DFT results

HSE06+D3 predicts that Re(NH3)2O(OH)2·2H2O (#5) (remark: the magnetic order is undecided) has a max. atomic moment of 1.19 μ_B and a magnetisation μ0M of 0.00 T.
r2SCAN meta-GGA gives CrFeGe (P4/mmm) a max. atomic moment of 2.96 μ_B, a magnetisation μ0M of 0.04 T and a spin polarization ratio at the Fermi energy (absolute value) of 68 %.
r2SCAN meta-GGA gives CrScGe2 (#55) a max. atomic moment of 2.74 μ_B, a magnetisation μ0M of 0.00 T, a spin polarization ratio at the Fermi energy (absolute value) of 0.00 % and an E(lowest non-FM order) − E(FM) of -115 meV per magnetic atom.
r2SCAN+U gives V4MgO10 (#38) a max. atomic moment of 0.70 μ_B, a magnetisation μ0M of 0.00 T and an E(lowest non-FM order) − E(FM) of -7 meV per magnetic atom.